First-principles data

LDA gives zinc-blende GeC (F-43m) a longitudinal sound velocity v_l (polycrystalline) of 8.277 km s⁻¹, a v_t (polycrystal) of 5.117 km s⁻¹ and a Debye temperature from elastic constants of 739.7 K.